DFT results

Ca₂MgPN (Ima2, No. 46) by DFT-r2SCAN → unit-cell volume (20 atoms) 371.8 Å³, volume per atom 18.59 Å³
Pt₂CoAl₃ (P4/mmm, No. 123) by MACE-MPA-0 (machine-learned potential) → unit-cell volume 81.32 Å³, number of atoms in the cell 6
Ti₂InN MAX phase by DFT-HSE06 → unit-cell volume (8 atoms) 113.0 Å³
Tb₃P₂Se (P-3m1, No. 164) by DFT-r2SCAN → unit-cell volume (6 atoms) 140.9 Å³
TaV2C2 (R-3m) by DFT-HSE06 → unit-cell volume (hexagonal axes, Z = 3) 163.0 Å³
MgHfZn (P4/nmm) by DFT-HSE06 → unit-cell volume (Z = 2) 117.3 Å³
ZnGa₂GeN₄ (Pm, No. 6) by optB86b-vdW → unit-cell volume 93.36 Å³, number of atoms in the cell 8
Sn2Ge3SSe4 (R3m) by DFT-HSE06 → unit-cell volume (hexagonal axes) 739.4 Å³, number of formula units Z 3, volume per atom 24.65 Å³